DFT results

crystal	space group	functional	remark	magnetic moment per formula unit [μB]
ReFe6Ge6	P6/mmm	PBEsol	another spin order may be lower	7.85
Eu$_{2}$Ag$_{11}$Cu	#26	PBE+U	-	0.00
V$_{5}$SiB$_{2}$	#140	PBEsol	-	0.00
UAu$_{2}$Si$_{2}$	#139	LDA	-	0.00
Mg4Zn2As2Te3	P63/mmc	r2SCAN+rVV10	-	0.00
K$_{2}$Cu$_{3}$RhO$_{6}$	#166	r2SCAN	the magnetic order is undecided	2.80
ScAlTe	#129	r2SCAN+rVV10	the magnetic order is undecided	0.00
cubic BaFeO$_{3}$	#221	TM	-	3.52
tantalum dioxyfluoride	#123	HSE06	-	0.00
KCrH3	Pm-3m	PBE	-	4.0
Mg4CrN4Se	I-4	r2SCAN+rVV10	-	0.00
technetium dioxide	#136	r2SCAN	-	0.00